Calculated properties

| formula | symmetry | theory | result |
|---|---|---|---|
| CsZn2Br5 | P2_1/m | r2SCAN+rVV10 | electron effective mass m_e* at 3° from a 0.34 m₀; electron effective mass m_e* at 3° from the (001) normal 0.43 m₀; conduction-band effective mass along b 0.44 m₀ |
| BaGaAlO4 | C2 | r2SCAN | electron effective mass m_e* at 5° from a 0.41 m₀; conduction-band effective mass along b 0.43 m₀; electron effective mass m_e* at 5° from the (001) normal 0.48 m₀ |
| AgVP2S6 | P2/c | r2SCAN+rVV10 | effective electron mass at 22° to the a* axis 3.1 m₀; electron m* at 22° relative to the c axis 6.6 m₀; conduction-band effective mass along b 9.2 m₀ |
| Cs3SmF6 | C2/m | r2SCAN | effective electron mass at 5° to the a* axis 0.46 m₀; conduction-band effective mass along b 0.50 m₀; electron m* at 5° relative to the c axis 0.58 m₀ |
| Rb3LiPu2O6 | C2/m | r2SCAN | a-axis electron effective mass 4.5 m₀ |
| SmYNCl3 | C2/m | r2SCAN | conduction-band effective mass along b 1.2 m₀; electron effective mass m_e* at 7° from a 1.6 m₀; electron effective mass m_e* at 7° from the (001) normal 5.7 m₀ |
| Ni9O10 | P-1 | r2SCAN+U | m_e* at 18° from the (010) plane normal 1.2 m₀; electron effective mass m_e* at 8° from a 5.4 m₀ |
| Sr2SmPaO6 | P2_1/c | r2SCAN | electron effective mass at 13° from [10−1] 16 m₀; electron effective mass at 22° from [101] 42 m₀ |
| KTl2Cl4 | C2/m | r2SCAN+rVV10 | effective electron mass at 11° to the a* axis 1.8 m₀; conduction-band effective mass along b 4.6 m₀; electron m* at 11° relative to the c axis 7.1 m₀ |
| Tl2Ce2US6 | C2/m | r2SCAN+rVV10 | conduction-band effective mass along b 28 m₀; a-axis electron effective mass 30 m₀ |
| Rb3Hg2F9 | P-3m1 | r2SCAN | effective mass of electrons in the (001) plane 1.2 m₀; m_e* along c 7.7 m₀ |
| CsCr3S3 | P6_3/m | r2SCAN | effective mass of electrons in the (001) plane 9.0 m₀; m_e* along c 0.46 m₀ |
| RbPbAuS2 | Cmme | r2SCAN+rVV10 | m_e* along c 0.22 m₀; conduction-band effective mass along b 0.61 m₀; a-axis electron effective mass 0.64 m₀ |
| Mn2O3(OH) | Pmc2_1 | r2SCAN+U | a-axis electron effective mass 1.8 m₀; conduction-band effective mass along b 5.9 m₀; m_e* along c 6.0 m₀ |
| RaGa2Po4 | I422 | r2SCAN+rVV10 | effective mass of electrons in the (001) plane 0.21 m₀; m_e* along c 0.23 m₀ |
| C5H10Cl3MoO2 | P-1 | r2SCAN+rVV10 | conduction-band effective mass along b 4.5 m₀ |
| Pd(IO3)2 (palladium iodate) | Pbca | r2SCAN+rVV10 | a-axis electron effective mass 1.4 m₀; conduction-band effective mass along b 1.5 m₀; m_e* along c 9.2 m₀ |
| C10H18N2O6Zn2 | P2_1/c | r2SCAN+rVV10 | electron m* at 15° relative to the c axis 0.67 m₀; effective electron mass at 15° to the a* axis 1.3 m₀; conduction-band effective mass along b 6.9 m₀ |
| NbTeBr3 | P2/c | r2SCAN+rVV10 | out-of-plane (⊥ ab) electron effective mass m* 0.77 m₀; conduction-band effective mass along b 4.0 m₀; a-axis electron effective mass 4.1 m₀ |
| Li3SmDy2Se6 | C2/m | r2SCAN | a-axis electron effective mass 0.41 m₀; conduction-band effective mass along b 0.41 m₀; out-of-plane (⊥ ab) electron effective mass m* 0.53 m₀ |
| La4O3Br4 | Pmm2 | r2SCAN | a-axis electron effective mass 1.1 m₀; conduction-band effective mass along b 1.9 m₀; m_e* along c 2.0 m₀ |
| Na2ZnPH | P2_1/m | r2SCAN | conduction-band effective mass along b 0.35 m₀; effective electron mass at 13° to the a* axis 0.49 m₀; electron m* at 13° relative to the c axis 1.4 m₀ |
| Li4SmDy3S8 | R-3m | r2SCAN | effective mass of electrons in the (001) plane 0.48 m₀; m_e* along c 0.60 m₀ |
| C8H14N2O9 | P21 | r2SCAN+rVV10 | effective electron mass at 33° to the a* axis 4.2 m₀; conduction-band effective mass along b 6.7 m₀; electron effective mass at 10° from [10−1] 11 m₀ |
| Sr3SmRhO6 | R-3c | r2SCAN | effective mass of electrons in the (001) plane 5.2 m₀; m_e* along c 2.9 m₀ |
| Ta2W2O11 | R-3m | r2SCAN+rVV10 | effective mass of electrons in the (001) plane 0.68 m₀; m_e* along c 1.8 m₀ |
| Na2AgScCl6 | R3 | r2SCAN+rVV10 | effective mass of electrons in the (001) plane 2.4 m₀; m_e* along c 2.9 m₀ |
| AgPa2NbO8 | I-4 | r2SCAN | effective mass of electrons in the (001) plane 4.3 m₀ |
| C10H14B2Cl4N2O4Pd | P-1 | r2SCAN+rVV10 | electron m* at 7° relative to the c axis 0.87 m₀; effective electron mass at 8° to the a* axis 1.7 m₀; m_e* at 14° from the (010) plane normal 6.6 m₀ |
| Sr4Rh2HfO9 | P321 | r2SCAN | effective mass of electrons in the (001) plane 34 m₀; m_e* along c 3.0 m₀ |
| RbYPo2 | R-3m | r2SCAN+rVV10 | effective mass of electrons in the (001) plane 0.43 m₀; m_e* along c 0.77 m₀ |
| Cs2Bi(CO3)2 | C2/m | r2SCAN | conduction-band effective mass along b 22 m₀ |